DFT results

LDA gives B1 Sb1 (P-6m2, no. 187) a volume of the conventional unit cell of 86.99 Å³ and a number of formula units Z of 2.
PET-MAD-S 1.6 (machine-learned potential) predicts that Sn5SSe4 (I4/mmm) has a volume of the conventional unit cell of 537.8 Å³ and a number of formula units Z of 2.
PET-OMAD-S (machine-learned potential) gives La1 Si1 Ta1 (P4/nmm, no. 129) a volume of the conventional unit cell of 135.6 Å³ and a number of formula units Z of 2.
MACE-MPA-0 (machine-learned potential) gives InAuNiSn (C2/m) a volume of the conventional unit cell of 325.4 Å³ and a number of atoms in the cell of 16.